Calculated properties

At the PBEsol+D3 level, CsRbKSb [F-43m, no. 216] shows a lowest ω_opt(Γ) (< 0 if imaginary) of 49.93 cm-1. At the SevenNet-0 (machine-learned potential) level, BaCuZnSn [R3m, no. 160] shows a lowest ω_opt(Γ) (< 0 if imaginary) of 35.91 cm-1.